[AMSET without the carriers' screening of phonons (r²SCAN's bands fitted to HSE06's, with spin-orbit coupling)] Au3La3Sb4 (#220): mobility of holes at 900 K by AMSET = 21 cm²/(V s), peak power factor with holes at 900 K by AMSET = 44.3 μW/(cm K²), Seebeck coefficient with 10¹⁹ holes per cm³ at 900 K by AMSET = 443 μV/K, peak figure of merit with holes at 900 K for an assumed lattice = 2.14, mobility of holes at 900 K by AMSET along the second-best axis = 21 cm²/(V s), rate at which polar phonons scatter holes in the pure crystal at 900 K = 55.2 per ps